With r2SCAN meta-GGA, we obtain for ZnNi2Mg2 (space group No. 139) a unit cell volume of 143.7 Å³ and a number of atoms in the cell of 10.

With rVV10, we obtain for W2BiSmO9 (space group No. 62) a unit cell volume (52 atoms) of 759.2 Å³ and a volume per atom of 14.60 Å³.

With SCAN, we obtain for Mg2SiO4 (space group Fd-3m) a unit cell volume of 518.7 Å³ and a number of atoms in the cell of 56.

With PET-OMat-S+D3(BJ) (machine-learned potential), we obtain for GaYN2 (space group No. 141) a unit cell volume of 197.4 Å³ and a number of atoms in the cell of 16.

Calculations on InSc2S (space group No. 166) with r2SCAN meta-GGA yield a unit cell volume (hexagonal axes) of 250.4 Å³, a number of atoms in the cell of 12 and a volume per atom of 20.87 Å³.

With PET-OMAD-S (machine-learned potential), we obtain for CdMg2P2 (space group No. 156) a unit cell volume (5 atoms) of 97.80 Å³.

Calculations on Sn2Ag2Au (space group No. 51) with DFT (PBEsol) yield a unit cell volume of 209.4 Å³ and a number of atoms in the cell of 10.

Calculations on Ga3InP2As2 (space group No. 8) with DFT (PBEsol) yield a unit cell volume (16 atoms) of 361.9 Å³.

With DFT (PBE), we obtain for AlSrGeH (space group No. 156) a unit cell volume (Z = 1) of 79.23 Å³.

With r2SCAN meta-GGA, we obtain for Au4Pt2Ba (space group No. 139) a unit cell volume of 277.5 Å³ and a number of atoms in the cell of 14.

Calculations on TaW4Nb2 (space group No. 42) with DFT (PBE) yield a unit cell volume of 472.8 Å³, a number of formula units Z of 4 and a volume per atom of 16.89 Å³.

Calculations on rock-salt zinc oxide with MACE-MPA-0+D3(BJ) (machine-learned potential) yield a unit cell volume of 79.62 Å³, a number of atoms in the cell of 8 and a volume per atom of 9.952 Å³.

With r²SCAN+rVV10, we obtain for Mg3SbP (space group C2/m) a unit cell volume of 497.4 Å³ and a number of atoms in the cell of 20.

Calculations on HfLi2Br6 (space group No. 162) with r²SCAN+D3(BJ) yield a unit cell volume of 239.9 Å³, a number of atoms in the cell of 9 and a volume per atom of 26.66 Å³.

Calculations on Bi3AlO (space group Pm-3m) with DFT (PBEsol) yield a unit cell volume of 117.3 Å³ and a number of atoms in the cell of 5.

Calculations on AuPAs (space group No. 198) with r2SCAN meta-GGA yield a unit cell volume (12 atoms) of 228.5 Å³.

With r2SCAN meta-GGA, we obtain for AlNi2Y (space group No. 194) a unit cell volume (Z = 2) of 132.1 Å³ and a volume per atom of 16.51 Å³.

Calculations on CuAu3In8 (space group Pm-3m) with rMS-RPBEl yield a unit cell volume of 275.3 Å³ and a number of atoms in the cell of 12.

With r2SCAN meta-GGA, we obtain for RbAgI2 (space group P-3m1) a unit cell volume of 150.9 Å³ and a number of formula units Z of 1.

With DFT-LDA, we obtain for Cd2Sr2SiGe (space group No. 99) a unit cell volume (6 atoms) of 145.5 Å³.

Calculations on Ga2MnS2Se2 (space group No. 1) with PET-OMat-S (machine-learned potential) yield a unit cell volume (7 atoms) of 168.3 Å³.

Calculations on Si7Ge (space group No. 121) with GFN1-xTB (tight binding) yield a unit cell volume of 356.6 Å³, a number of formula units Z of 2 and a volume per atom of 22.29 Å³.

Calculations on AlGa2N2P (space group No. 44) with PET-OMat-S (machine-learned potential) yield a unit cell volume (Z = 2) of 169.2 Å³ and a volume per atom of 14.10 Å³.

With r2SCAN meta-GGA, we obtain for Ga13Sc5 (space group No. 65) a unit cell volume of 617.0 Å³ and a number of formula units Z of 2.

Calculations on SnIn2Au2Sb (space group No. 160) with MACE-MPA-0 (machine-learned potential) yield a unit cell volume (hexagonal axes) of 467.4 Å³ and a number of atoms in the cell of 18.

With r2SCAN meta-GGA, we obtain for Pt6Ag2B (space group Fm-3m) a unit cell volume (36 atoms) of 538.7 Å³ and a volume per atom of 14.96 Å³.

Calculations on GaMgF5 (space group No. 19) with r2SCAN meta-GGA yield a unit cell volume of 313.3 Å³, a number of atoms in the cell of 28 and a volume per atom of 11.19 Å³.

With LAK, we obtain for Cd5S2SeTe2 (space group No. 107) a unit cell volume of 549.6 Å³ and a number of atoms in the cell of 20.

Calculations on NaAuBi (space group P-6m2) with DFT-LDA yield a unit cell volume (3 atoms) of 69.69 Å³.

Calculations on LaAuAl (space group P63/mmc) with DFT (PBE) yield a unit cell volume (6 atoms) of 146.7 Å³.

With r2SCAN meta-GGA, we obtain for Sn2K2Si2O7 (space group No. 164) a unit cell volume of 203.5 Å³ and a number of formula units Z of 1.

With DFT-LDA, we obtain for lithium disulfide (space group No. 2) a unit cell volume (4 atoms) of 66.59 Å³ and a volume per atom of 16.65 Å³.